Simulation summary

Within PBE0, tetragonal AuRbF4 in P42/m, #84 is found to have a unit cell volume (12 atoms) of 355.0 Å³ and a volume per atom of 29.58 Å³.
Within DFT-PBEsol, orthorhombic MnMgSeTe in Pmm2, #25 is found to have a unit cell volume of 110.9 Å³ and a number of atoms in the cell of 4.
Within DFT-r2SCAN, hexagonal Ga6Fe6Sc in P6/mmm, #191 is found to have a unit cell volume of 180.6 Å³ and a number of formula units Z of 1.
Within EAM (force field), monoclinic CuNiTi2 in P21/m, #11 is found to have a unit cell volume (Z = 2) of 116.4 Å³.
rhombohedral Mo3Ti4 in R-3m, #166 was studied in DFT-r2SCAN, where its unit cell volume (hexagonal axes) equals 337.4 Å³ and its number of formula units Z equals 3.
rutile WO2 was studied in DFT-PBEsol, where its unit cell volume equals 66.01 Å³ and its number of atoms in the cell equals 6.
rhombohedral RhGa3O6 in R-3, #148 was studied in DFT-r2SCAN, where its unit cell volume (hexagonal axes, Z = 6) equals 594.6 Å³.
Within DFT-r2SCAN, orthorhombic Al4AuPtBa2 in Amm2, #38 is found to have a unit cell volume (16 atoms) of 399.0 Å³.
hexagonal Ru2Ta4C3N3 in P-62m, #189 was studied in DFT-PBEsol, where its unit cell volume equals 126.3 Å³, its number of atoms in the cell equals 12 and its volume per atom equals 10.52 Å³.
Within DFT-HSE06, cubic CsAsCl6 in F-43m, #216 is found to have a unit cell volume (Z = 4) of 1169 Å³.
tetragonal PbZn in P4/mmm, #123 was studied in MACE-MPA-0 (machine-learned potential) (remark: doubtful), where its unit cell volume equals 48.78 Å³ and its number of atoms in the cell equals 2.
Within DFT-PBEsol, Sc2S3 in C2/c is found to have a unit cell volume (Z = 4) of 409.9 Å³.
NbCo2 in Fd-3m was studied in DFT-r2SCAN, where its unit cell volume (24 atoms) equals 297.4 Å³.
Within r2SCAN+rVV10, cubic AmAgCs2I6 in Fm-3m, #225 is found to have a unit cell volume (Z = 4) of 1754 Å³.
Within DFT-r2SCAN, orthorhombic RuNbB in Pmma, #51 is found to have a unit cell volume of 218.9 Å³, a number of formula units Z of 6 and a volume per atom of 12.16 Å³.
Within DFT-PBEsol, orthorhombic CuCsSe2 in Cmcm, #63 is found to have a unit cell volume (16 atoms) of 610.0 Å³.
hexagonal Mg6SeS5 in P-62m, #189 was studied in DFT-PBEsol, where its unit cell volume (Z = 1) equals 215.4 Å³ and its volume per atom equals 17.95 Å³.
tetragonal Al5Ir2Ti in I4/mmm, #139 was studied in vdW-DF-cx, where its unit cell volume (Z = 2) equals 239.1 Å³.
Ti6ZnSb in Pm-3 was studied in DFT-r2SCAN, where its unit cell volume (8 atoms) equals 135.9 Å³.
tetragonal PtFeMn2 in P4/mmm, #123 was studied in DFT-PBE, where its unit cell volume (Z = 1) equals 52.32 Å³ and its volume per atom equals 13.08 Å³.
Within DFT-r2SCAN, YMoAs3 in P21/m is found to have a unit cell volume (10 atoms) of 300.8 Å³.
Within r2SCAN+U, cubic Cr4Mn3SrO12 in Im-3, #204 is found to have a unit cell volume (40 atoms) of 401.6 Å³ and a volume per atom of 10.04 Å³.
rhombohedral CuBa2O2Cl in R-3m, #166 was studied in PET-OMat-S (machine-learned potential), where its unit cell volume (hexagonal axes) equals 467.0 Å³, its number of atoms in the cell equals 18 and its volume per atom equals 25.94 Å³.
rhombohedral HgAsO3I in R-3, #148 was studied in r2SCAN+rVV10, where its unit cell volume (hexagonal axes, 36 atoms) equals 798.1 Å³.
Within rev-vdW-DF2, GaBNP in C2/m is found to have a unit cell volume (Z = 4) of 221.7 Å³ and a volume per atom of 13.86 Å³.
monoclinic ZnGe4O9 in C2, #5 was studied in MACE-MPA-0 (machine-learned potential), where its unit cell volume equals 336.1 Å³, its number of formula units Z equals 2 and its volume per atom equals 12.00 Å³.
Within DFT-r2SCAN, tetragonal InCuPd2 in I4/mmm, #139 is found to have a unit cell volume (8 atoms) of 121.8 Å³ and a volume per atom of 15.22 Å³.
tetragonal Ir3Co in P4/mmm, #123 was studied in DFT-r2SCAN, where its unit cell volume equals 54.12 Å³ and its number of atoms in the cell equals 4.
triclinic C10H8CuN2O6PV in P-1, #2 was studied in r2SCAN+rVV10, where its unit cell volume equals 604.9 Å³, its number of formula units Z equals 2 and its volume per atom equals 10.43 Å³.
trigonal HfAl2PbO6 in P-3m1, #164 was studied in CHGNet 0.3.0 (machine-learned potential), where its unit cell volume equals 123.1 Å³ and its number of atoms in the cell equals 10.
monoclinic Pb3SnCd2Be2As8 in C2, #5 was studied in DFT-r2SCAN, where its unit cell volume equals 837.5 Å³, its number of formula units Z equals 2 and its volume per atom equals 26.17 Å³.
Within PET-MAD-S 1.6 (machine-learned potential), trigonal Ag2Mg2Sr3Sb4 in P-3m1, #164 is found to have a unit cell volume of 323.7 Å³, a number of atoms in the cell of 11 and a volume per atom of 29.43 Å³.